First-principles data

CsMoO11N3 (C2) by r2SCAN → 2p-projected electron count per O site in the occupied bands 4.5, normalized first moment of the occupied O 2p projected density of states about the VBM -2.82 eV
Mo5GdO8 (P21/c) by r2SCAN+U → convex hull distance ΔE_hull 200 meV per atom, density 7.15 g/cm3
tetradymite-type Bi2TeSe2 by r2SCAN+D4 → sliding energy barrier 2.45 meV/Å^2, sliding energy barrier (higher value if there are two interlayer gaps) 2.45 meV/Å^2
hexagonal delafossite FeAgO2 by r2SCAN+U → Ag-projected mean phonon frequency 119 cm-1, Fe-projected mean phonon frequency 239 cm-1, O-projected mean phonon frequency 433 cm-1
Ir2Sr3Ge4 (C2/m) by r2SCAN → g(E_F) 0.51 per eV per atom
Rb2GaAlSn4 (Cc), temperature: 600, bands: hse06, carriers: holes, doping: 19 by phonons at Γ and the response to a field (r2SCAN) → static permittivity entered in the AMSET transport calculation 22.6, effective PO phonon energy ħω_PO 5 meV
Sr3InB3O9 (R-3) by r2SCAN → frequency of the strongest Raman-active phonon 353 cm-1, area percentage of the strongest Raman peak 17, Raman efficiency of the strongest peak 24 ×10⁻⁹ per cm per sr, differential Raman cross section per unit volume summed over all lines 140 ×10⁻⁹ per cm per sr, average electronic contribution to the dielectric constant 3.10
Ir2LaB2(010) surface (Fddd), top layer B, then LaIr2 by r2SCAN → perpendicular relaxation of the outermost boron atoms away from the slab's central plane -0.13 angstrom
SbRh3 (Pm-3m) by r2SCAN → wavenumber of the lowest-lying optical phonon at the Brillouin zone centre (negative if imaginary) 116.8 cm-1
Cr2ZnSrO8 (R-3), at 300 K by r2SCAN → lattice thermal conductivity along the a axis 1.4 W/(m K), b-axis lattice thermal conductivity 1.4 W/(m K), c-axis phonon thermal conductivity k_ph 1.1 W/(m K)
Bi2In2Sr (P63/mmc) by r2SCAN+rVV10 → shortest In–In distance 2.80 angstrom, d_NN(In–Bi) 2.96 angstrom, d_NN(Sr–Bi) 3.41 angstrom
TlCaO6Br (P312) by r2SCAN+D3(BJ)-ATM → calculated minimum direct energy gap 1.421 eV